Computed values

With r²SCAN+rVV10, we obtain for Ba4PbTeBr2 [P2/m] a unit cell volume of 331.8 Å³ and a number of formula units Z of 1.
With DFT (r2SCAN), we obtain for Ga3AlP4 [Pm] a unit cell volume of 162.7 Å³ and a number of formula units Z of 1.